First-principles data

monoclinic GaPt₂Ca₈ [C2/m]
functional: r2SCAN
ħω_p (intraband, unscreened): 2.46 eV
minimum principal-axis bare plasma energy ħω_p,min: 2.28 eV
energy of the lowest plasmon mode: 10.18 eV
−Re(ε)/Im(ε) at a wavelength of 633 nm: 0.71
solar absorptance α_s (opaque): 40 %
luminous transmittance T_lum for a 10 nm thin film: 42 %

orthorhombic Ga₂InIr [Cmcm]
functional: r2SCAN
ħω_p (intraband, unscreened): 4.55 eV
minimum principal-axis bare plasma energy ħω_p,min: 3.14 eV
energy of the lowest plasmon mode: 14.87 eV
solar absorptance α_s (opaque): 43 %
luminous transmittance T_lum for a 10 nm thin film: 25 %
width of the hyperbolic frequency range: 0.00 eV

cubic ordered V₃Sn₀.₅Si₀.₅ [Pm3̄]
functional: r2SCAN
ħω_p (intraband, unscreened): 3.23 eV
energy of the lowest plasmon mode: 19.77 eV
−Re(ε)/Im(ε) at a wavelength of 633 nm: 0.11
solar absorptance α_s (opaque): 38 %
luminous transmittance T_lum for a 10 nm thin film: 18 %
interband ε_2 averaged over 800–2500 nm: 47

monoclinic In₂Pd₈Hf [C2/m]
functional: r2SCAN
ħω_p (intraband, unscreened): 3.82 eV
minimum principal-axis bare plasma energy ħω_p,min: 3.64 eV
−Re(ε)/Im(ε) at a wavelength of 633 nm: 0.15
solar absorptance α_s (opaque): 39 %
luminous transmittance T_lum for a 10 nm thin film: 24 %
width of the hyperbolic frequency range: 0.00 eV

orthorhombic GaAu₈Mg₂ [Immm]
functional: r2SCAN
ħω_p (intraband, unscreened): 6.56 eV
minimum principal-axis bare plasma energy ħω_p,min: 5.44 eV
−Re(ε)/Im(ε) at a wavelength of 633 nm: 1.1
solar absorptance α_s (opaque): 24 %
luminous transmittance T_lum for a 10 nm thin film: 28 %
width of the hyperbolic frequency range: 0.00 eV

tetragonal PtPd₂Rh [P4/mmm]
functional: r2SCAN
ħω_p (intraband, unscreened): 7.04 eV
minimum principal-axis bare plasma energy ħω_p,min: 6.90 eV
−Re(ε)/Im(ε) at a wavelength of 633 nm: 0.86
solar absorptance α_s (opaque): 22 %
luminous transmittance T_lum for a 10 nm thin film: 17 %
width of the hyperbolic frequency range: 0.00 eV

orthorhombic InTiZr₃ [Cmcm]
functional: r2SCAN
ħω_p (intraband, unscreened): 2.64 eV
minimum principal-axis bare plasma energy ħω_p,min: 1.90 eV
energy of the lowest plasmon mode: 15.76 eV
−Re(ε)/Im(ε) at a wavelength of 633 nm: 0.18
solar absorptance α_s (opaque): 39 %
luminous transmittance T_lum for a 10 nm thin film: 22 %

tetragonal Mg₂BaGe₂ [P4/nmm]
functional: r2SCAN
ħω_p (intraband, unscreened): 4.37 eV
minimum principal-axis bare plasma energy ħω_p,min: 0.68 eV
energy of the lowest plasmon mode: 11.78 eV
solar absorptance α_s (opaque): 50 %
luminous transmittance T_lum for a 10 nm thin film: 32 %
width of the hyperbolic frequency range: 1.12 eV

trigonal MoNb₂Ti₆ [P3̄m1]
functional: r2SCAN
ħω_p (intraband, unscreened): 3.71 eV
minimum principal-axis bare plasma energy ħω_p,min: 3.64 eV
energy of the lowest plasmon mode: 9.86 eV
−Re(ε)/Im(ε) at a wavelength of 633 nm: 0.13
solar absorptance α_s (opaque): 38 %
luminous transmittance T_lum for a 10 nm thin film: 26 %

tetragonal In₂Au₄K [I4/mcm]
functional: r2SCAN
ħω_p (intraband, unscreened): 5.22 eV
minimum principal-axis bare plasma energy ħω_p,min: 4.08 eV
energy of the lowest plasmon mode: 9.05 eV
−Re(ε)/Im(ε) at a wavelength of 633 nm: 0.24
solar absorptance α_s (opaque): 32 %
luminous transmittance T_lum for a 10 nm thin film: 33 %

YPdGa [P-6m2]
functional: r2SCAN
ħω_p (intraband, unscreened): 5.23 eV
minimum principal-axis bare plasma energy ħω_p,min: 4.95 eV
energy of the lowest plasmon mode: 12.92 eV
−Re(ε)/Im(ε) at a wavelength of 633 nm: 0.76
solar absorptance α_s (opaque): 35 %
luminous transmittance T_lum for a 10 nm thin film: 38 %

orthorhombic Zn₉Pt₂Sc₃ [Immm]
functional: r2SCAN
ħω_p (intraband, unscreened): 3.77 eV
minimum principal-axis bare plasma energy ħω_p,min: 2.95 eV
energy of the lowest plasmon mode: 13.68 eV
−Re(ε)/Im(ε) at a wavelength of 633 nm: 0.45
solar absorptance α_s (opaque): 36 %
luminous transmittance T_lum for a 10 nm thin film: 30 %

monoclinic Ag₂CuPd₂ [C2/c]
functional: r2SCAN
ħω_p (intraband, unscreened): 5.57 eV
minimum principal-axis bare plasma energy ħω_p,min: 5.39 eV
−Re(ε)/Im(ε) at a wavelength of 633 nm: 0.34
solar absorptance α_s (opaque): 36 %
luminous transmittance T_lum for a 10 nm thin film: 27 %
width of the hyperbolic frequency range: 0.00 eV

tetragonal CrTa₄ [I4/m]
functional: r2SCAN
ħω_p (intraband, unscreened): 5.38 eV
minimum principal-axis bare plasma energy ħω_p,min: 4.61 eV
energy of the lowest plasmon mode: 21.92 eV
solar absorptance α_s (opaque): 37 %
luminous transmittance T_lum for a 10 nm thin film: 23 %
width of the hyperbolic frequency range: 0.00 eV

1T-silicon ditelluride
functional: r2SCAN+rVV10
ħω_p (intraband, unscreened): 3.50 eV
minimum principal-axis bare plasma energy ħω_p,min: 1.67 eV
energy of the lowest plasmon mode: 17.65 eV
solar absorptance α_s (opaque): 61 %
luminous transmittance T_lum for a 10 nm thin film: 42 %
width of the hyperbolic frequency range: 0.30 eV

orthorhombic Cu₆HfSc [Pmm2]
functional: r2SCAN
ħω_p (intraband, unscreened): 4.31 eV
minimum principal-axis bare plasma energy ħω_p,min: 3.88 eV
energy of the lowest plasmon mode: 13.72 eV
−Re(ε)/Im(ε) at a wavelength of 633 nm: 0.04
solar absorptance α_s (opaque): 40 %
luminous transmittance T_lum for a 10 nm thin film: 32 %

tetragonal Ag₅MgSb [P4/mmm]
functional: r2SCAN
ħω_p (intraband, unscreened): 6.93 eV
minimum principal-axis bare plasma energy ħω_p,min: 6.70 eV
energy of the lowest plasmon mode: 8.25 eV
−Re(ε)/Im(ε) at a wavelength of 633 nm: 1.6
solar absorptance α_s (opaque): 21 %
luminous transmittance T_lum for a 10 nm thin film: 34 %

orthorhombic Cu₅Mg [Cmmm]
functional: r2SCAN
ħω_p (intraband, unscreened): 8.37 eV
minimum principal-axis bare plasma energy ħω_p,min: 8.05 eV
energy of the lowest plasmon mode: 9.87 eV
−Re(ε)/Im(ε) at a wavelength of 633 nm: 2.8
solar absorptance α_s (opaque): 19 %
luminous transmittance T_lum for a 10 nm thin film: 48 %

ScAgIn [P63/mmc]
functional: r2SCAN
ħω_p (intraband, unscreened): 5.04 eV
minimum principal-axis bare plasma energy ħω_p,min: 4.02 eV
energy of the lowest plasmon mode: 6.55 eV
−Re(ε)/Im(ε) at a wavelength of 633 nm: 0.44
solar absorptance α_s (opaque): 44 %
luminous transmittance T_lum for a 10 nm thin film: 37 %

tetragonal OsRuLa₂P₂O₂ [P4̄m2]
functional: r2SCAN
ħω_p (intraband, unscreened): 2.67 eV
minimum principal-axis bare plasma energy ħω_p,min: 0.31 eV
energy of the lowest plasmon mode: 16.24 eV
solar absorptance α_s (opaque): 63 %
luminous transmittance T_lum for a 10 nm thin film: 34 %
width of the hyperbolic frequency range: 0.38 eV

MgIr7 [Fm-3m]
functional: r2SCAN
ħω_p (intraband, unscreened): 7.49 eV
−Re(ε)/Im(ε) at a wavelength of 633 nm: 0.73
solar absorptance α_s (opaque): 21 %
luminous transmittance T_lum for a 10 nm thin film: 12 %
interband ε_2 averaged over 800–2500 nm: 78

La2Pt6Sb [C2/m]
functional: r2SCAN
ħω_p (intraband, unscreened): 3.27 eV
minimum principal-axis bare plasma energy ħω_p,min: 2.93 eV
energy of the lowest plasmon mode: 12.43 eV
−Re(ε)/Im(ε) at a wavelength of 633 nm: 0.07
solar absorptance α_s (opaque): 43 %
luminous transmittance T_lum for a 10 nm thin film: 26 %

rhombohedral Al₂Zn₂Ag [R3̄m]
functional: r2SCAN
ħω_p (intraband, unscreened): 7.70 eV
minimum principal-axis bare plasma energy ħω_p,min: 7.53 eV
energy of the lowest plasmon mode: 12.85 eV
−Re(ε)/Im(ε) at a wavelength of 633 nm: 1.6
solar absorptance α_s (opaque): 16 %
luminous transmittance T_lum for a 10 nm thin film: 11 %

rhombohedral ordered Ta₀.₇₅Nb₀.₂₅S₂ [R3̄m]
functional: r2SCAN+rVV10
ħω_p (intraband, unscreened): 4.35 eV
minimum principal-axis bare plasma energy ħω_p,min: 1.31 eV
energy of the lowest plasmon mode: 21.48 eV
−Re(ε)/Im(ε) at a wavelength of 633 nm: 0.21
solar absorptance α_s (opaque): 56 %

tetragonal ordered LaIn₀.₂Ga₀.₈ [P4/mmm]
functional: r2SCAN
ħω_p (intraband, unscreened): 3.26 eV
minimum principal-axis bare plasma energy ħω_p,min: 2.86 eV
energy of the lowest plasmon mode: 12.35 eV
−Re(ε)/Im(ε) at a wavelength of 633 nm: 0.12
solar absorptance α_s (opaque): 37 %
luminous transmittance T_lum for a 10 nm thin film: 18 %

orthorhombic Pt₅Mg₂Si [Pbam]
functional: r2SCAN
ħω_p (intraband, unscreened): 2.98 eV
minimum principal-axis bare plasma energy ħω_p,min: 2.65 eV
energy of the lowest plasmon mode: 19.56 eV
−Re(ε)/Im(ε) at a wavelength of 633 nm: 0.33
solar absorptance α_s (opaque): 37 %
luminous transmittance T_lum for a 10 nm thin film: 17 %

BaMg11Ag [C2/m]
functional: r2SCAN
ħω_p (intraband, unscreened): 4.20 eV
minimum principal-axis bare plasma energy ħω_p,min: 3.71 eV
energy of the lowest plasmon mode: 10.10 eV
−Re(ε)/Im(ε) at a wavelength of 633 nm: 1.4
solar absorptance α_s (opaque): 20 %
luminous transmittance T_lum for a 10 nm thin film: 24 %

tetragonal BiGa₄Au₃Ba₂ [P4̄m2]
functional: r2SCAN
ħω_p (intraband, unscreened): 3.38 eV
minimum principal-axis bare plasma energy ħω_p,min: 1.87 eV
energy of the lowest plasmon mode: 11.25 eV
−Re(ε)/Im(ε) at a wavelength of 633 nm: 0.19
solar absorptance α_s (opaque): 38 %
luminous transmittance T_lum for a 10 nm thin film: 25 %

orthorhombic SrGeBi [Cmcm]
functional: r2SCAN+rVV10
ħω_p (intraband, unscreened): 3.78 eV
minimum principal-axis bare plasma energy ħω_p,min: 2.72 eV
energy of the lowest plasmon mode: 12.35 eV
−Re(ε)/Im(ε) at a wavelength of 633 nm: 0.29
solar absorptance α_s (opaque): 42 %
luminous transmittance T_lum for a 10 nm thin film: 38 %

tetragonal ZnCuBaSi₂ [I4̄m2]
functional: r2SCAN
ħω_p (intraband, unscreened): 4.65 eV
minimum principal-axis bare plasma energy ħω_p,min: 4.34 eV
energy of the lowest plasmon mode: 12.73 eV
solar absorptance α_s (opaque): 50 %
luminous transmittance T_lum for a 10 nm thin film: 29 %
width of the hyperbolic frequency range: 0.00 eV

SrCaY2 [P4mm]
functional: r2SCAN
ħω_p (intraband, unscreened): 1.57 eV
minimum principal-axis bare plasma energy ħω_p,min: 0.89 eV
energy of the lowest plasmon mode: 9.69 eV
−Re(ε)/Im(ε) at a wavelength of 633 nm: 0.69
solar absorptance α_s (opaque): 40 %
luminous transmittance T_lum for a 10 nm thin film: 41 %

tetragonal Zn₉Pd₂Sr [I4₁/amd]
functional: r2SCAN
ħω_p (intraband, unscreened): 3.84 eV
minimum principal-axis bare plasma energy ħω_p,min: 3.75 eV
energy of the lowest plasmon mode: 11.81 eV
−Re(ε)/Im(ε) at a wavelength of 633 nm: 0.84
solar absorptance α_s (opaque): 27 %
luminous transmittance T_lum for a 10 nm thin film: 27 %